r2SCAN meta-GGA gives tetragonal Zr₅Co₂Rh (I4/mcm, No. 140) a net magnetic moment μ of 0.00 μB/atom.
rev-vdW-DF2 gives alpha-Ti₃SiC₂ a net magnetic moment μ of 0.00 μB/atom.
r2SCAN+U predicts that monoclinic CeNbO₄ has a net magnetic moment μ of 0.17 μB/atom.
r2SCAN meta-GGA gives beta-Mn₃Al₉Si a net magnetic moment μ of 0.41 μB/atom.
LAK gives kagome-staircase Ni₃V₂O₈ a net magnetic moment μ of 0.15 μB/atom.
r2SCAN+U predicts that monoclinic AgMn₂SnCl₈ (P2/m, No. 10) has a net magnetic moment μ of 0.75 μB/atom.
r2SCAN meta-GGA predicts that cubic Ba₂YMoO₆ (Fm3̄m, No. 225) has a net magnetic moment μ of 0.10 μB/atom.
r2SCAN meta-GGA predicts that orthorhombic ErSi (Pnma, No. 62) (remark: 4f moments left out) has a net magnetic moment μ of 0.00 μB/atom.